First-principles data

compound & space group & functional & result \\
\hline
SnPb4Ge5 (tin lead germanide) & I-4, #82 & r2SCAN & unit cell volume (20 atoms) 624.9 Å³; volume per atom 31.24 Å³ \\
Hf2TiZr3N4 (hafnium titanium zirconium nitride) & Cm, #8 & PET-OMat-S (machine-learned potential) & unit cell volume 278.8 Å³; number of formula units Z 2 \\
KIBrF & R3m, #160 & r²SCAN+rVV10 & unit cell volume (hexagonal axes) 385.6 Å³; number of formula units Z 3 \\
CaGd3Cd12 & P-6m2 & PET-OMat-S (machine-learned potential) & unit cell volume (16 atoms) 394.7 Å³ \\
SrGe4O9 & C2 & vdW-DF3-opt1 & unit cell volume (28 atoms) 350.0 Å³ \\
As2PTe3I3 & P31m, #157 & optB86b-vdW & unit cell volume (Z = 1) 278.8 Å³; volume per atom 30.98 Å³ \\
CuPt-ordered In2AsP & - & r2SCAN & unit cell volume (hexagonal axes) 324.7 Å³; number of formula units Z 3 \\
PbGa2S4 (lead gallium sulfide) & Fddd, #70 & r2SCAN & unit cell volume (224 atoms) 5248 Å³; volume per atom 23.43 Å³ \\
Au2Cu8Si (gold copper silicide) & C2/m, #12 & PBEsol & unit cell volume 275.5 Å³; number of atoms in the cell 22; volume per atom 12.52 Å³ \\
Ga2RuO5 & Cmcm & r2SCAN & unit cell volume (32 atoms) 366.4 Å³ \\
Fe8C & I4/mmm & r2SCAN & unit cell volume (Z = 2) 201.1 Å³ \\
Al3B5N8 & Imm2 & optB88-vdW & unit cell volume (32 atoms) 335.0 Å³ \\